monoclinic Bi₂Zr (space group C2/m); r2SCAN+rVV10; average Bader volume of Zr 17.2 Å³; average Bader volume of Bi 32.4 Å³
YZr3Al8 (space group P3m1); r2SCAN meta-GGA; average Bader volume of Y 15.9 Å³; average Bader volume of Zr 17.8 Å³; average Bader volume of Al 18.6 Å³